Simulation summary

According to DFT (r2SCAN), YGa2 [I41/amd] has a mean Bader basin volume V_Bader of Y of 17.0 Å3 and a mean Bader basin volume V_Bader of Ga of 22.8 Å3.